Computed values

Co4Ni4Rh [I4/mmm]; r2SCAN; colour CIELAB (L*) 84; colour CIELAB (a*) 1; colour CIELAB (b*) -1; colour CIELAB (C*) 1